Computed values

CaH2B2O5 in Pmn21 by r2SCAN+rVV10 → unit cell volume 165.4 Å³, number of atoms in the cell 20, volume per atom 8.270 Å³
Ge3Se4 in C2/m by r2SCAN+rVV10 → unit cell volume (Z = 4) 762.7 Å³
Cd4SeS2Te in Pm by PET-OMat-S (machine-learned potential) → unit cell volume 235.0 Å³, number of formula units Z 1, volume per atom 29.38 Å³
Ag5Bi3S7 in R3m by GGA-PBE → unit cell volume (hexagonal axes, 45 atoms) 1000 Å³
Ca2CdZnTe4 in I-4 by PET-OMAD-S (machine-learned potential) → unit cell volume 584.8 Å³, number of formula units Z 2
Na12Ti2SiS12 in P-421c by LDA → unit cell volume 1138 Å³, number of atoms in the cell 54
CmIrO4 in P21/c by r²SCAN → unit cell volume (24 atoms) 303.8 Å³, volume per atom 12.66 Å³
Y2VIr4Si3 in P-4m2 by r²SCAN → unit cell volume (Z = 1) 167.6 Å³
ordered Sc0.5Ga0.125Al0.375N in R3m by PET-MAD-S 1.6 (machine-learned potential) → unit cell volume (hexagonal axes, 48 atoms) 474.1 Å³
hexagonal Ni3N by r²SCAN → unit cell volume 77.10 Å³, number of formula units Z 2
Cu2MoO4 in Fd-3m by r²SCAN → unit cell volume 631.1 Å³, number of formula units Z 8
ScZn2SbO6 in R3 by r2SCAN+rVV10 → unit cell volume (hexagonal axes) 330.0 Å³, number of atoms in the cell 30
Cr23C6-type Ni20Al3B6 by r²SCAN → unit cell volume (Z = 4) 1118 Å³
Pb2Sn2MgCdSe6 in C2 by r²SCAN → unit cell volume (24 atoms) 633.4 Å³
Ti3Ru4Cu in Pmmm by MACE-MPA-0 (machine-learned potential) → unit cell volume (Z = 1) 113.4 Å³
NaInSe2 in R-3m by PBE+rVV10L → unit cell volume (hexagonal axes) 292.5 Å³, number of formula units Z 3